Simulation summary

Task: estimate the PBEsol result for Nb3CO2 (space group P-3m1, #164).
Answer: volume of the unit cell 131.4 Å³, number of formula units Z 2 and volume per atom 10.95 Å³

Q: What does PBE+D3 give for Bi2Te3 (space group R-3m)?
A: The volume of the unit cell (hexagonal axes) is 523.3 Å³, the number of atoms in the cell is 15 and the volume per atom is 34.89 Å³.

Task: estimate the rev-vdW-DF2 result for 2H-TaS2 (space group P63/mmc).
Answer: volume of the unit cell (Z = 2) 114.7 Å³

Q: What does PBE give for wurtz-stannite AgCd2GaS4?
A: The volume of the unit cell (Z = 2) is 385.4 Å³.

Task: estimate the r²SCAN+U result for Cr3GeO6 (space group P312, #149).
Answer: volume of the unit cell (20 atoms) 220.8 Å³ and volume per atom 11.04 Å³

Task: estimate the r²SCAN+rVV10 result for Mg2IrAuSb2 (space group P-4m2).
Answer: volume of the unit cell (6 atoms) 126.4 Å³

Task: estimate the PBEsol result for Cu2SnSiO6 (space group Pmm2) (remark: not the ground state; doubtful: it relaxed to a cell whose proportions differ from the given one's by over 8%).
Answer: volume of the unit cell 120.0 Å³ and number of formula units Z 1

Q: What does optB88-vdW give for ScAlN2 (space group R3m, #160)?
A: The volume of the unit cell (hexagonal axes) is 300.7 Å³, the number of atoms in the cell is 24 and the volume per atom is 12.53 Å³.